DFT results

Crystal & Symmetry & Method & Constant-pressure heat capacity at 300 K from a machine-learning potential [J/(mol K)] \\
\hline
Fe1 Mo1 O7 V1 & R3 & PET-OMat, quasi-harmonic to first order, at constant pressure (on a structure that the potential relaxed and DFT didn't) & 189 \\